Computed values

| compound | space group | theory | Sommerfeld coefficient γ in r2SCAN [mJ/(mol K²)] |
|---|---|---|---|
| Zr₇TaN₈ | P6₃/mmc, No. 194 | r2SCAN with the coupling to phonons | 17.43 |
| D022 HfGa₃ | I4/mmm, No. 139 | r2SCAN with the coupling to phonons | 2.89 |